Computed values

When MnNiP2O7 in C2 is calculated with r²SCAN+U and HSE06, the stiffness matrix element C46 is 1.0 GPa.
We ran HSE06 on a sulfur atom occupying a nitrogen lattice site in Sr2PO3N in Pnma and found that its (−/+) transition level above the valence band is 3.62 eV and its (−/+) transition level below the conduction band is 1.63 eV.
When CsBi2CuS4 (cesium bismuth copper sulfide) in Cmc2_1 is calculated with r²SCAN+rVV10, the spontaneous polarization is 12.7 μC cm⁻², the switching energy barrier ΔE (upper limit) is 0.2 meV/atom, the upper bound on the polar well depth is 0.2 meV/atom and the nonpolar reference energy per atom above the polar state is 0.2 meV/atom.
When Zr4NiGa intermetallic in I422 is calculated with MACE-MPA-0 (machine-learned potential) (remark: without LO-TO splitting), the maximum zone-center phonon frequency (no LO-TO splitting) is 170 1/cm.
When Fr2PoBr6 in Fm-3m is calculated with r²SCAN+rVV10, the polonium 6p occupation number per atom is 2.7, the bromine 4p occupation number per atom is 5.5 and the mean energy of the filled bromine 4p states measured from the valence band edge is -1.15 eV.
When the (101) surface plane of ZrNiSi (zirconium nickel silicide) in Pnma (slab: large) is calculated with RPBE, the H adsorption energy (RPBE) is -0.79 eV.
When Ba7Fe(BO3)6 in R-3 (at 300 K) is calculated with r²SCAN+U (remark: metallic, and in good metals electrons carry most of the heat; the lattice part leaves out scattering by electrons, so may be too high), the lattice component of thermal conductivity (κl) is 1.0 W m-1 K-1, the lattice thermal conductivity without isotope scattering is 1.0 W m-1 K-1, the phonon thermal conductivity κph in grains of size 100 nm is 0.90 W m-1 K-1, the lattice thermal diffusivity is 0.52 mm²/s, the CV is 1.99 MJ/(m³ K) and the mode-heat-capacity-weighted average anharmonic linewidth as a percentage of frequency is 3.7.
When Pb2(SO4)F2 in C2/c is calculated with r2SCAN, the static dielectric constant ε0 is 29.
When amorphous 56Al₂O₃–44Nb₂O₅ (mol%) is calculated with r²SCAN+rVV10 (remark: a learned potential made the glass; this method failed its lab check; its conductivities tend to be low), the κAF at 100 K is 0.438 W m-1 K-1, the κAF at 150 K is 0.639 W m-1 K-1, the κAF at 200 K is 0.788 W m-1 K-1, the κAF at 250 K is 0.898 W m-1 K-1, the κAF at 400 K is 1.09 W m-1 K-1 and the κAF at 500 K is 1.15 W m-1 K-1.
When Rh2MnSi (rhodium manganese silicide) in P4/mmm is calculated with r2SCAN, the plasma frequency is 3.31 eV, the root-mean-square Fermi velocity is 4.11 ×10⁵ m/s, the electrical resistivity times electron MFP is 20.8 ×10⁻¹⁶ Ω m², the min. plasma freq. is 2.80 eV, the largest principal plasma frequency is 4.14 eV and the figure of merit ρλ along the optimal transport axis is 13.2 ×10⁻¹⁶ Ω m².
When C2/c Y2SiO5(10-1) on P63mc CuI(10-10) is calculated with r²SCAN+rVV10 with HSE06 band edges, the hole barrier from the film into the substrate is -3.23 eV and the electron barrier from the substrate into the film is 0.734 eV.
When UIr2Si2 (uranium iridium silicide) in P4/nmm is calculated with r2SCAN, the total magnetic moment per atom is 0.0 μB/atom.
When an aluminum atom occupying a magnesium lattice site in MgCdTe2 (magnesium cadmium telluride) in P3m1 is calculated with HSE06, the (0/+) donor level above the valence band is 2.19 eV and the (0/+) donor level below the conduction band is 0.03 eV.
We ran PBEsol on InAlMgS2Te2 in C2 and found that its conduction-band effective mass is 0.24 m_e.
When Sr2VN3 (strontium vanadium nitride) in Cmce is calculated with r²SCAN+SOC, the intrinsic Seebeck coefficient along the a axis at 900 K is -382 μV/K and the intrinsic Seebeck coefficient along the b axis at 900 K is 377 μV/K.
We ran MACE-MPA-0 (machine-learned potential) on BeZn3Te4 (beryllium zinc telluride) in P-43m and found that its V/N is 28 Å^3/atom.
When Sr2(C2HO4)2(C2O4)·2H2O in P2_1/c is calculated with r²SCAN+rVV10, the effective hole mass along the crystallographic c axis is 2.9 m_e and the hole effective mass along a* is 26 m_e.
We ran HSE06+SOC on electrons in Y3MgAlS7 in P63 and found that its maximum power factor per unit relaxation time (PF/τ) at 300 K is 13 ×10¹⁰ W/(m K² s), its maximum power factor per unit relaxation time (PF/τ) at 600 K is 19 ×10¹⁰ W/(m K² s) and its maximum power factor per unit relaxation time (PF/τ) at 900 K is 20 ×10¹⁰ W/(m K² s).
When MnNi2Zn intermetallic in Fm-3m is calculated with r2SCAN, the plasma frequency is 6.41 eV, the root-mean-square Fermi velocity is 8.63 ×10⁵ m/s, the electrical resistivity times electron MFP is 11.3 ×10⁻¹⁶ Ω m² and the transport spin polarization Pt is 88 %.
When AuGe12Si16P3 in P1 is calculated with r2SCAN, the minimum P–P interatomic distance is 2.28 Å, the dNN(Si–P) is 2.28 Å, the minimum Si–Si interatomic distance is 2.32 Å, the dNN(Ge–P) is 2.34 Å, the dNN(Au–Si) is 2.36 Å and the dNN(Ge–Si) is 2.36 Å.
We ran r²SCAN+U on MgMnAsO6 in P-31c (at 600 K) (remark: metallic, and in good metals electrons carry most of the heat; the lattice part leaves out scattering by electrons, so may be too high) and found that its lattice component of thermal conductivity (κl) is 3.9 W m-1 K-1, its lattice thermal conductivity without isotope scattering is 3.9 W m-1 K-1, its phonon thermal conductivity κph in grains of size 100 nm is 3.3 W m-1 K-1, its lattice thermal diffusivity is 1.0 mm²/s, its CV is 3.81 MJ/(m³ K) and its mode-heat-capacity-weighted average anharmonic linewidth as a percentage of frequency is 3.9.
When PtAuZn2 intermetallic in Cmmm is calculated with r2SCAN, the dNN(Au–Zn) is 2.72 Å and the dNN(Pt–Zn) is 2.72 Å.
When the (10-11) surface plane of NiTiF6 (nickel titanium fluoride) in R-3 is calculated with r²SCAN+U, the specific surface energy is 0.6 J m⁻².
When Ca3Te2S in P-3m1 is calculated with r²SCAN+rVV10 and r²SCAN, the ν of the strongest IR band is 189 1/cm, the intensity of the strongest IR band is 1078 km/mol, the summed IR intensity ΣI_IR is 2056 km/mol and the max. polar LO freq. is 287 1/cm.
When Ag2ThBr6 (silver thorium bromide) in P-31m is calculated with r²SCAN+D3(BJ), the theoretical density is 5.590 g/cm3, the average nearest-neighbor distance ⟨dNN⟩ is 2.861 Å, the lattice parameter along the a axis is 6.991 Å, the length of lattice vector c is 6.507 Å and the average of the 6 shortest interatomic distances from the Ag site is 2.878 Å.
We ran r²SCAN+rVV10 with HSE06 band edges on Se on I's site in alpha-ZrI2 in P21/m (site 2e at 0.95 0.25 0.65) and found that its no. of unpaired e⁻ (charge 0) is 1 and its no. of unpaired e⁻ (charge -1) is 0.00.
We ran r2SCAN on AgMg4Zn intermetallic in Cmmm and found that its DOS within ~0.4 eV of EF is 0.309 states/eV per atom and its frequency of the highest optical mode at Γ in the computed cell is 256.2 1/cm.
When Nb5InC2 (niobium indium carbide) in Immm is calculated with r2SCAN, the V/N is 15 Å^3/atom.
We ran r2SCAN on CeSrGe2O7 in C2 and found that its calculated Eg (direct) is 2.45 eV.
We ran r2SCAN on KNaPb2F6 in P21/c and found that its fluorine 2p occupation number per atom is 5.7 and its mean energy of the filled fluorine 2p states measured from the valence band edge is -2.77 eV.
We ran r²SCAN+U on NiMnV2O7 in C2 and found that its electron effective mass along a direction 16° from [001] is 2.7 m_e, its electron effective mass at 16° from the normal to the bc plane is 4.8 m_e and its electron mass parallel to the b-axis is 7.3 m_e.
We ran r2SCAN on 121Sb Mössbauer spectroscopy of Nb4Co5Sb5 (niobium cobalt antimonide) in I-4 and found that its mean isomer shift δ with respect to InSb is 2.49 mm/s.